| Formula | Symmetry | Theory | Result |
|---|---|---|---|
| monoclinic ThAgYTe₄ | P2/m, no. 10 | r2SCAN+D4 | unit cell volume (Z = 2) 488.6 Å³ |
| orthorhombic AlPt₂ | Pmma, no. 51 | PET-OMAD-S (machine-learned potential) | unit cell volume (Z = 8) 346.2 Å³ |
| Pt5InAl4 | P4/mmm | HSE06 | unit cell volume (10 atoms) 151.0 Å³ |
| Ba6TiSiO10 | I-42m | MACE-MPA-0 (machine-learned potential) | unit cell volume 652.1 Å³; number of atoms in the cell 36 |